Computed values

Calculations on electrons in LaAl3(BO3)4 (R32) with r²SCAN with spin–orbit coupling (remark: The electrons are so heavy that they may hop rather than move in bands, which the calculation assumes) yield a maximum power factor divided by relaxation time at 300 K of 3.0 ×10¹⁰ W/(m K² s), a maximum power factor divided by relaxation time at 600 K of 2.2 ×10¹⁰ W/(m K² s) and a maximum power factor divided by relaxation time at 900 K of 1.8 ×10¹⁰ W/(m K² s).